Simulation summary

Q: What does DFT (LDA) give for BiNa7O6 (R3) (remark: doubtful: it includes the strain energy of another functional's geometry)?
A: The formation energy per atom is -1.52 eV/atom.

Q: What does r²SCAN+rVV10 give for PuLa3Rb4Se8 (R-3m)?
A: The formation energy per atom is -2.02 eV/atom.

Task: estimate the DFT-r2SCAN result for WYB4 (Pbam) (absolute temperature 300 K).
Answer: frequency ω at which the normalized cumulative κ_L of 100 nm grains reaches 50% 119 1/cm and frequency ω at which the normalized cumulative κ_L of 100 nm grains reaches 90% 215 1/cm

Task: estimate the r²SCAN+U+rVV10 result for VLiCs2Cl6 (P-3m1).
Answer: modulus of rigidity 10.6 GPa, Young's modulus 27.1 GPa, Poisson's coefficient ν 0.27, density 3.37 g/cm³, modulus of hydrostatic compression 19.7 GPa and universal anisotropy index A^U 1.0

Task: estimate the DFT-r2SCAN result for Al5IrRh4 (P4/mmm).
Answer: ρλ product along the least favorable axis 23.4 ×10⁻¹⁶ Ω m²

Task: estimate the DFT-HSE06 result for a disordered solid solution of Hf0.25Zr0.75Se3 (P21/m).
Answer: calculated band gap E_g 1.03 eV

Q: What does vdW-DF-cx give for N substituting for O in Na2TlPO4 (I-42m) (1 in 16)?
A: The M_tot per cell is 1 μ_B and the largest atomic spin magnetic moment is 0.507 μ_B.

Q: What does r²SCAN+rVV10 with HSE06 band edges give for the S_Br defect in Hg2As3Br (C2/c) (in the growth environment that most promotes this defect)?
A: The energy of defect formation with the Fermi level at the gap centre is 0.88 eV.

Task: estimate the r²SCAN+rVV10 shifted to the HSE06 gap result for MgTl3Rb3Br8 (R-3m).
Answer: refractive index at 589 nm (E ⊥ c) 1.84 and index of refraction along c at a wavelength of 589 nm 1.88

Task: estimate the r²SCAN+rVV10 with HSE06 band edges result for Pnma Ir3Si4(100) on Pnma SrHfO3(010), fit 2 (remark: this method failed a lab check: a barrier's change between two metals on one substrate).
Answer: barrier height Φ_Bn 1.90 eV and barrier height Φ_Bp 3.84 eV

Task: estimate the DFT-r2SCAN result for a disordered solid solution of V0.733Mn0.267B (Cmcm).
Answer: mixing enthalpy ΔH_mix 39.8 meV/atom, Ω (regular solution model) 0.407 eV per shared site, net spin moment m_s 0.27 μB/atom, density 5.90 g/cm³ and relative volume of mixing ΔV_mix/V_Vegard 0.5 %

Q: What does r²SCAN+rVV10 give for AuInZrTe3 (Cmcm)?
A: The density of states at the Fermi energy is 0.10 per eV per atom.

Task: estimate the PET-MAD-S 1.6 (machine-learned potential) result for PbHg2TeSSe (P21) (on the lattice of CdHg2TeSSe).
Answer: min. optical phonon freq. at Γ (imag. as negative) 20.94 1/cm

Q: What does r²SCAN+rVV10 give for a two-dimensional structure of ordered InSe0.5S0.5 (bilayer, parallel stacking, S over Se) (remark: doubtful)?
A: The electron affinity (EA) is 4.31 eV.

Q: What does r²SCAN with HSE06 band edges give for the Rb_i defect in NASICON-type RbSn2P3O12?
A: The number of unpaired electrons (q = +1) is 0.00 and the number of unpaired electrons (q = 0) is 1.

Task: estimate the r²SCAN+rVV10 result for C30H25BBr3N6Tl (R3).
Answer: energy above the convex hull 272 meV/atom, atomisation energy per atom 5.04 eV/atom, density 2.10 g/cm³ and heat of formation with spin-orbit effects included -0.011 eV/atom